Calculated properties

According to r2SCAN meta-GGA, tetragonal Na$_{2}$LiBe$_{2}$F$_{7}$ (P$\bar{4}$2$_{1}$m) has a powder SHG coefficient of 0.02 pm/V, a max. d$_{SHG}$ (all polarizations parallel) of 0.02 pm/V and a Miller's rule coefficient Δ of 0.033 pm/V.
At the r2SCAN meta-GGA level, triclinic La$_{2}$Mo$_{2}$O$_{9}$ (P1) shows a powder SHG coefficient of 2.29 pm/V, a max. d$_{SHG}$ (all polarizations parallel) of 4.32 pm/V and a Miller's rule coefficient Δ of 0.060 pm/V.
At the r2SCAN meta-GGA level, TeO2 (Pmc21) shows a powder SHG coefficient of 9.42 pm/V, a max. d$_{SHG}$ (all polarizations parallel) of 15.3 pm/V and a Miller's rule coefficient Δ of 0.174 pm/V.
At the r2SCAN meta-GGA level, orthorhombic Sc$_{3}$TaO$_{7}$ (C222$_{1}$) shows a powder SHG coefficient of 0.16 pm/V, a max. d$_{SHG}$ (all polarizations parallel) of 0.22 pm/V and a Miller's rule coefficient Δ of 0.003 pm/V.
At the r2SCAN meta-GGA level, orthorhombic Pb$_{4}$SeBr$_{6}$ (Imm2) shows a powder SHG coefficient of 5.47 pm/V, a max. d$_{SHG}$ (all polarizations parallel) of 9.33 pm/V and a Miller's rule coefficient Δ of 0.040 pm/V.
According to r2SCAN meta-GGA, triclinic BaLaZnNbO$_{6}$ (P1) has a powder SHG coefficient of 2.98 pm/V, a max. d$_{SHG}$ (all polarizations parallel) of 4.94 pm/V and a Miller's rule coefficient Δ of 0.053 pm/V.
According to r2SCAN meta-GGA, orthorhombic SrCaTi$_{2}$O$_{6}$ (Pmc2$_{1}$) has a powder SHG coefficient of 9.79 pm/V, a max. d$_{SHG}$ (all polarizations parallel) of 14.9 pm/V and a Miller's rule coefficient Δ of 0.112 pm/V.
At the r2SCAN meta-GGA level, orthorhombic Ga$_{2}$Se$_{3}$ (Imm2) shows a powder SHG coefficient of 37.1 pm/V, a max. d$_{SHG}$ (all polarizations parallel) of 58.5 pm/V and a Miller's rule coefficient Δ of 0.174 pm/V.
According to r2SCAN meta-GGA, orthorhombic ScInS$_{3}$ (Cmc2$_{1}$) has a powder SHG coefficient of 12.2 pm/V, a max. d$_{SHG}$ (all polarizations parallel) of 17.4 pm/V and a Miller's rule coefficient Δ of 0.087 pm/V.
At the r2SCAN meta-GGA level, orthorhombic Ba$_{2}$LaInS$_{5}$ (Cmc2$_{1}$) shows a powder SHG coefficient of 6.38 pm/V, a max. d$_{SHG}$ (all polarizations parallel) of 11.2 pm/V and a Miller's rule coefficient Δ of 0.073 pm/V.